Computed values

Compound	Symmetry	Functional	Result
MgHg₂Zn₂Se₅	#119	DFT-LDA	unit-cell volume 500.9 Å³; number of atoms in the cell 20
Nb2CoIrSi2	P-4m2	SevenNet-0 (machine-learned potential)	conventional cell volume 196.5 Å³; number of atoms in the cell 12
FeSnAs	#11	r2SCAN+rVV10	unit-cell volume (Z = 16) 885.1 Å³
ThSn₂O₆	#12	HSE	volume of the conventional unit cell 258.8 Å³; number of atoms in the cell 18; volume per atom 14.38 Å³
Y4ON3	R-3m	r2SCAN+rVV10	unit cell volume (hexagonal axes) 344.2 Å³; number of formula units Z 3
FeCo2Ni2	R-3m	r²SCAN	volume of the unit cell (hexagonal axes, Z = 3) 162.6 Å³
CuAgAl₂Te₄	#82	optB88-vdW	volume of the conventional unit cell (Z = 2) 486.5 Å³
La₂Ni₂In	#127	GGA-PBEsol	volume of the unit cell (10 atoms) 215.6 Å³